Computed values

formula	space group	functional	result
orthorhombic Nb₃B₄	Immm, no. 71	PET-OMat-S (machine-learned potential)	unit cell volume 148.5 Å³; number of formula units Z 2
orthorhombic Ti₅Ni₄Pd₂Al	Imm2, no. 44	r²SCAN	unit cell volume 332.6 Å³; number of formula units Z 2
tetragonal MgPt₄Ni₄	I4/mmm, no. 139	vdW-DF2	cell volume (Z = 2) 267.6 Å³
NaLiS	F-43m	PET-MAD-S 1.6+D3(BJ) (machine-learned potential)	cell volume V (Z = 4) 228.2 Å³
rhombohedral CaZn₃SeTe₃	R3m, no. 160	GGA-PBEsol	unit-cell volume (hexagonal axes) 709.0 Å³; number of formula units Z 3
rhombohedral Si₂CGe	R3m, no. 160	GGA-PBEsol	cell volume V (hexagonal axes, Z = 3) 176.4 Å³
Li2Mg5B4N8	C2	r²SCAN	unit cell volume (38 atoms) 514.5 Å³; volume per atom 13.54 Å³
rhombohedral Al₂PAs	R3m, no. 160	GFN1-xTB (tight binding)	conventional cell volume (hexagonal axes) 516.0 Å³; number of formula units Z 6; volume per atom 21.50 Å³
tetragonal Al₃Bi₂Te	I4/mmm, no. 139	r²SCAN+rVV10	unit-cell volume (12 atoms) 304.3 Å³
filled skutterudite PrRu₄P₁₂	-	HSE	unit cell volume (Z = 2) 517.5 Å³; volume per atom 15.22 Å³
monoclinic MgCd₅S₃Se₃	Pm, no. 6	GGA-PBE	cell volume V (12 atoms) 333.7 Å³
orthorhombic Al₃P₂Sb	Imm2, no. 44	HSE	unit cell volume (12 atoms) 277.1 Å³